Computed values

| formula | symmetry | system | theory | remark | result |
|---|---|---|---|---|---|
| ThIr₅ (10-10) [P6/mmm] on CdCN₂ (01-12) [R-3m] | - | - | r²SCAN+rVV10 | this method failed a lab check: work of separation | work of separation W_sep 1.89 J/m² |
| ScAlGe | Cmcm | - | r2SCAN | - | resistivity temperature coefficient α at 300 K 0.38 % per K; 77 K resistivity 2.4 micro-ohm cm; resistivity of a 8 nm nanowire along the most favorable of the three axes at 300 K 31 micro-ohm cm; electronic mean free path λ at T = 300 K weighted by contribution to the current 11 nm; Drude relaxation time at 300 K 14 fs; electronic heat conductivity λe at 300 K by the Wiedemann–Franz–Lorenz law 35 W/(m K) |
| CaNi2Ga2 | I4/mmm | - | r2SCAN | - | energy width of the spin-wave spectrum 287 meV |
| Na3Tb2ScTe6 | C2/m | - | r²SCAN+rVV10 | - | average Bader volume per Na atom 10.0 Å3; average Bader volume per Tb atom 18.1 Å3; average Bader volume per Sc atom 12.1 Å3; average Bader volume per Te atom 47.5 Å3 |
| LiS₈ | #8 | at 3 GPa | HSE06 | - | calculated energy gap 0.00 eV |
| InAlP₂ | #122 | P vacancy, in the growth limit that most favours this defect | r²SCAN with HSE06 band edges | further charges may be stable | ΔEf(q = +3) with the Fermi energy at the VBM 0.94 eV; ΔEf(q = +2) with the Fermi energy at the VBM 1.28 eV; ΔEf(q = +1) with the Fermi energy at the VBM 1.34 eV; ΔEf(q = 0) with the Fermi energy at the VBM 2.93 eV; ΔEf(q = -1) with the Fermi energy at the VBM 4.42 eV; ΔEf(q = -2) with the Fermi energy at the VBM 6.92 eV |
| PdUCl₆ | #12 | - | r²SCAN+rVV10 | - | atomic volume 26.0 Å^3/atom |
| CdZnHf₂N₄ | #160 | - | r²SCAN+rVV10 | - | calculated energy gap 1.80 eV |
| Ir₂ZrIn | #139 | - | r2SCAN | - | nearest-neighbour Ir–In distance 2.83 angstrom; nearest-neighbour Ir–Zr distance 2.83 angstrom |
| Li2NiO2 | Immm | at 300 K | r²SCAN+U | - | κph 35 W/(m K); monoisotopic lattice thermal conductivity 37 W/(m K); κL at 100 nm grain size 20 W/(m K); phonon thermal diffusivity 11 mm²/s; CV per unit volume 3.20 MJ/(m³ K); anharmonic phonon linewidth as a percentage of phonon frequency (weighted by heat capacity) 1.2 |
| (110)-oriented alpha-PbO2-type magnesium fluoride surface | - | top layer F, then Mg | r2SCAN | - | outward displacement of the outermost F atoms relative to the slab centre -0.05 angstrom |
| GdHCl₂ | #194 | - | r²SCAN+rVV10 | - | interlayer sliding barrier 1.14 meV/Å²; barrier height for layer gliding (at the higher-barrier gap where there are two) 1.14 meV/Å² |
| La₂CuAl₆Si₄ | #166 | - | HSE06 | - | density of states within about 0.4 eV of the Fermi energy 0.240 states/eV per atom |
| (10-10)-oriented LaCuIn surface | #189 | 6.4 Å thick film | BEEF-vdW | - | WF 2.92 eV |
| Ag₃Sc(AsO₄)₂ | #12 | n-type carriers | r²SCAN + spin-orbit coupling | - | thermopower at 900 K for a doping level of 1e+18 cm⁻³ -518 μV/K; thermopower at 900 K for a doping level of 1e+19 cm⁻³ -322 μV/K; thermopower at 900 K for a doping level of 1e+20 cm⁻³ -144 μV/K |
| Au₄Sb₂Te₃ | #12 | - | r²SCAN+rVV10 | - | color coordinate L* 91; a* (CIELAB colour) 0.00; yellowness (b*) 2; chroma (C*ab) 2 |